Computed values

r2SCAN predicts that Ga2 O6 Si1 Zn1 [Imma] has a net magnetic moment μ of 0.00 μB/atom. r2SCAN+rVV10 predicts that In1 Mg4 P1 Se4 [I4/mmm] has a net magnetic moment μ of 0.00 μB/atom. r2SCAN+rVV10 gives PuHBr4 [P-1] a net magnetic moment μ of 0.83 μB/atom. r2SCAN+D4 predicts that Bi2SeS2 [P21/m] has a net magnetic moment μ of 0.00 μB/atom.